CuGaO$_{3}$ [C2/m, No. 12] by r2SCAN+U => net magnetic moment per formula unit 0.00 μB
WP$_{12}$O$_{24}$ [C2/m, No. 12] by r2SCAN meta-GGA => net magnetic moment per formula unit 0.00 μB